DFT results

When tetragonal Hf<sub>2</sub>PdRuSb<sub>2</sub> (space group No. 122) (at T = 600 K) is calculated with r²SCAN, the frequency below which heat is carried in 100 nm grains (50%) is 71 cm-1 and the frequency below which heat is carried in 100 nm grains (90%) is 138 cm-1.
We ran r2SCAN+U on tetragonal Ag<sub>2</sub>F<sub>6</sub>Mn (space group No. 136) and found that its formation energy is -2.0 eV per atom.
We ran r2SCAN+rVV10 shifted to the HSE06 gap on orthorhombic Ba<sub>2</sub>S<sub>4</sub>Sn (space group No. 40) and found that its refractive index at long wavelengths is 2.20, its electronic permittivity is 4.85, its refractive index at 589 nm is 2.31, its birefringence at long wavelengths is 0.065, its birefringence at 589 nm is 0.077 and its Abbe number is 15.
We ran HSE06 on the (100) monoclinic B<sub>2</sub>Ba<sub>2</sub>CoO<sub>6</sub> surface (space group No. 12) (thickness t = 12.5 Å) (remark: not the ground state) and found that its largest spin moment on one atom is 2.722 μB.
When MgVRh4Ga2 (space group P4/mmm) is calculated with r²SCAN, the log moment slope with log volume is 1.44 and the hydrostatic bulk modulus is 194 GPa.
When trigonal Co<sub>4</sub>Fe<sub>3</sub>Ge<sub>2</sub> (space group No. 164) is calculated with r²SCAN, the largest atomic moment is 3.06 μB, the magnetisation is 1.62 T, the size of the spin polarisation at Fermi level is 41 % and the lead of parallel spins over the best other order is 104 meV per magnetic atom.
We ran r²SCAN on UO3 (space group P212121) and found that its formation energy is -3.2 eV per atom. When UO3 (orthorhombic) is measured, the formation enthalpy is -1223.8 kJ/mol (298 K).
When monoclinic Co<sub>2</sub>Ni<sub>5</sub>Rh<sub>4</sub> (space group No. 12) is calculated with r2SCAN + SOC, the spin magnetisation is 1.03 T.